With DFT-LDA, we obtain for La1 Pd2 Si1 (#166) a unit cell volume (hexagonal axes, 12 atoms) of 229.9 Å³ and a volume per atom of 19.16 Å³.